DFT results

With r2SCAN, we obtain for the Mg-Ir-Zn compound MgIr4Zn8 (space group I4/mmm, no. 139) a shear modulus of 56.3 GPa, a Young's modulus of 148 GPa, a Poisson ratio of 0.32, a density of 10.9 g/cm³, a hydrostatic bulk modulus of 135 GPa and a universal anisotropy index of 3.4.

Calculations on SSe2Y4Zn (space group P2/m, no. 10) with r2SCAN yield a shear modulus of 44.3 GPa, a Young's modulus of 111 GPa, a Poisson ratio of 0.25, a density of 5.37 g/cm³, a hydrostatic bulk modulus of 74.5 GPa and a universal anisotropy index of 1.0.

With r2SCAN, we obtain for the La-Y-Mg compound LaY2Mg (space group Immm, no. 71) a shear modulus of 22.7 GPa, a Young's modulus of 56.3 GPa, a Poisson ratio of 0.24, a density of 4.40 g/cm³, a hydrostatic bulk modulus of 36.0 GPa and a universal anisotropy index of 1.5.

With r2SCAN, we obtain for CaZnO2 (calcium zinc oxide) (space group Pnma, no. 62) a shear modulus of 64 GPa and a Young's modulus of 160 GPa.

Calculations on Co2OSiV3 (space group Fd-3m, no. 227) with r2SCAN yield a shear modulus of 154 GPa and a Young's modulus of 384 GPa.

With r²SCAN+rVV10, we obtain for the K-Cu-Bi compound K2CuBi (space group Cmcm, no. 63) a shear modulus of 8 GPa and a Young's modulus of 22 GPa.

With r2SCAN, we obtain for Ni6GaGe (space group Fm-3m) a shear modulus of 99.4 GPa, a Young's modulus of 257 GPa, a Poisson ratio of 0.29, a density of 9.29 g/cm³, a hydrostatic bulk modulus of 209 GPa and a universal anisotropy index of 0.40.

Calculations on La4Bi2Te (lanthanum bismuth telluride) (space group I-42d, no. 122) with r²SCAN+rVV10 yield a shear modulus of 28.1 GPa, a Young's modulus of 72.3 GPa, a Poisson ratio of 0.29, a density of 7.88 g/cm³, a hydrostatic bulk modulus of 56.9 GPa and a universal anisotropy index of 0.44.

With r2SCAN, we obtain for TiNi2Si2 (space group I4/mmm) a shear modulus of 69.7 GPa, a Young's modulus of 185 GPa, a Poisson ratio of 0.33, a density of 5.78 g/cm³ and a hydrostatic bulk modulus of 175 GPa.

Calculations on Ce3Pt3Sb4 (cerium platinum antimonide) (space group I-43d, no. 220) with r2SCAN yield a shear modulus of 48 GPa and a Young's modulus of 126 GPa.

Calculations on HInO4Se (space group P-1, no. 2) with r2SCAN yield a shear modulus of 22.3 GPa, a Young's modulus of 56.8 GPa, a Poisson ratio of 0.27, a density of 4.71 g/cm³, a hydrostatic bulk modulus of 41.5 GPa and a universal anisotropy index of 0.97.

With r²SCAN+rVV10, we obtain for AgZnGaSe3 (silver zinc gallium selenide) (space group Cm, no. 8) a shear modulus of 21 GPa and a Young's modulus of 57 GPa.

With r²SCAN+rVV10, we obtain for HgSn10As30 (mercury tin arsenide) (space group R-3m, no. 166) a shear modulus of 21 GPa and a Young's modulus of 54 GPa.

Calculations on Cu2PdF6 (copper palladium fluoride) (space group C2/c, no. 15) with r2SCAN yield a shear modulus of 12.9 GPa, a Young's modulus of 33.4 GPa, a Poisson ratio of 0.29, a density of 4.80 g/cm³, a hydrostatic bulk modulus of 15.4 GPa and a universal anisotropy index of 5.0.

Calculations on HoRh4B4 (holmium rhodium boride) (space group P4_2/nmc, no. 137) with r2SCAN yield a shear modulus of 102 GPa, a Young's modulus of 270 GPa, a Poisson ratio of 0.32, a density of 9.91 g/cm³, a hydrostatic bulk modulus of 246 GPa and a universal anisotropy index of 0.43.

With r2SCAN, we obtain for Sc4MgCo3 (space group P4/mmm) a shear modulus of 53.1 GPa, a Young's modulus of 129 GPa, a Poisson ratio of 0.22, a density of 4.48 g/cm³, a hydrostatic bulk modulus of 75.2 GPa and a universal anisotropy index of 0.20.